- Zn₂Co₇La₃ in R3̄m: r²SCAN E_form -0.02 eV per atom
- IrZrSr₂O₆ in I4/m: r²SCAN E_form -2.72 eV per atom
- HgMoO4 in P2/c: LDA E_form -1.75 eV per atom
- TiRhCoSe₄ in Cm: r²SCAN E_form -0.78 eV per atom
- PtRhCr₂ in Pmm2: r²SCAN E_form -0.28 eV per atom
- GaMg₂AgS₄ in I4̄2m: r²SCAN E_form -1.14 eV per atom
- Cu2O(SeO4) in C2/m: r²SCAN E_form -0.69 eV per atom
- AuCu₄Gd in F4̄3m: r²SCAN E_form -0.31 eV per atom
- Ba₃PoSe₂ in P3̄m1: r²SCAN+rVV10 E_form -2.20 eV per atom
- CaHf2GeO7 in Cmcm: HSEsol E_form -3.18 eV per atom
- PdScSb in P6₃mc: r²SCAN E_form -1.05 eV per atom
- MnCrWV in F4̄3m: r²SCAN E_form 0.02 eV per atom
- rock-salt lead telluride in Fm3̄m: r²SCAN E_form -0.50 eV per atom; vs experiment: formation enthalpy -70.7 kJ/mol (298 K)
- Mg₂BaTe₃ in Immm: r²SCAN E_form -1.33 eV per atom
- GaCuAuMg in F4̄3m: revTPSS E_form -0.26 eV per atom
- In3Al2As2Sb3 in R3m: LDA (remark: doubtful: it includes the strain energy of another functional's geometry) E_form -0.14 eV per atom